First-principles data

| Crystal | Symmetry | Theory | Spectral reflectance R(λ) at 450 nm [%] | Spectral reflectance R(λ) at 550 nm [%] | Spectral reflectance R(λ) at 633 nm [%] | Spectral reflectance R(λ) at 650 nm [%] |
|---|---|---|---|---|---|---|
| Ti6NbMn2 | C2/m, #12 | r²SCAN | 58 | 57 | 58 | 58 |